Within DFT (HSE06), TiV2O4 (space group Cmmm, No. 65) (start: HSE06) is found to have an E_g (HSE06 starting point for G₀W₀) of 1.56 eV.
Within DFT (HSE06), Zn2GaMoO5 (space group R3m, No. 160) (start: HSE06) is found to have an E_g (HSE06 starting point for G₀W₀) of 1.27 eV.
Within DFT (HSE06), Mn2V3O8 (space group C2/m) is found to have an E_g (HSE06 starting point for G₀W₀) of 2.20 eV.